compound, symmetry, functional, result
TiWCrMn, "F-43m, #216", r²SCAN, energy above hull 97 meV/atom; cohesive energy 4.83 eV/atom; states at Fermi level 0.57 per eV per atom; unenhanced Sommerfeld coefficient 5.36 mJ/(mol K²); density 10.5 g/cm³; formation energy with spin-orbit coupling 0.019 eV/atom
RhGeSe4, "C2/m, #12", r²SCAN+rVV10, energy above hull 42 meV/atom; cohesive energy 3.82 eV/atom; states at Fermi level 0.44 per eV per atom; unenhanced Sommerfeld coefficient 6.30 mJ/(mol K²); density 6.62 g/cm³
Zr2Ni3Rh3, "Pmmm, #47", r²SCAN, energy above hull 0.0 meV/atom; cohesive energy 5.81 eV/atom; states at Fermi level 0.44 per eV per atom; unenhanced Sommerfeld coefficient 8.32 mJ/(mol K²); density 9.80 g/cm³
La3Pd2Cu4, "C2/m, #12", r²SCAN, energy above hull 13 meV/atom; cohesive energy 4.40 eV/atom; states at Fermi level 0.67 per eV per atom; unenhanced Sommerfeld coefficient 14.31 mJ/(mol K²); density 7.66 g/cm³
Ba2Sr2Pd, "P4/mmm, #123", r²SCAN, energy above hull 29 meV/atom; cohesive energy 2.62 eV/atom; states at Fermi level 0.78 per eV per atom; unenhanced Sommerfeld coefficient 9.15 mJ/(mol K²); density 3.69 g/cm³
Ag3Bi, Pmmn, r²SCAN, energy above hull 78 meV/atom; cohesive energy 2.64 eV/atom; states at Fermi level 0.31 per eV per atom; unenhanced Sommerfeld coefficient 2.88 mJ/(mol K²); density 10.71 g/cm³; formation energy with spin-orbit coupling 0.096 eV/atom
Ti5MoNi4, "P4/mmm, #123", r²SCAN, energy above hull 54 meV/atom; cohesive energy 5.06 eV/atom; states at Fermi level 0.90 per eV per atom; unenhanced Sommerfeld coefficient 21.1 mJ/(mol K²); density 6.82 g/cm³
Mg6NiIn3, Pnnm, r²SCAN, energy above hull 95 meV/atom; cohesive energy 2.27 eV/atom; states at Fermi level 0.36 per eV per atom; unenhanced Sommerfeld coefficient 8.5 mJ/(mol K²); density 4.23 g/cm³
Ba2Mg3Ga, "R-3m, #166", r²SCAN, energy above hull 66 meV/atom; cohesive energy 2.18 eV/atom; states at Fermi level 0.80 per eV per atom; unenhanced Sommerfeld coefficient 11.28 mJ/(mol K²); density 3.72 g/cm³
Cu2V6O15, "P-1, #2", r²SCAN+U, energy above hull 15 meV/atom; states at Fermi level 0.14 per eV per atom; unenhanced Sommerfeld coefficient 7.4 mJ/(mol K²); density 4.19 g/cm³
Y2ZnGa8, "P4/mmm, #123", r²SCAN, energy above hull 88 meV/atom; cohesive energy 3.30 eV/atom; states at Fermi level 0.33 per eV per atom; unenhanced Sommerfeld coefficient 8.6 mJ/(mol K²); density 6.37 g/cm³
FeNi6Pd, "P4/mmm, #123", r²SCAN, energy above hull 36 meV/atom; cohesive energy 4.63 eV/atom; states at Fermi level 0.81 per eV per atom; unenhanced Sommerfeld coefficient 15.28 mJ/(mol K²); density 9.47 g/cm³